According to r2SCAN + SOC, triclinic Li4PTe (space group #2) has a r²SCAN energy gap with spin-orbit interaction of 1.88 eV.